[r²SCAN+rVV10] AlO0.6N0.6 glass (remark: a learned potential made the glass; this method failed its lab check; its conductivities tend to be low): AF thermal conductivity at 600 K = 1.98 W/m·K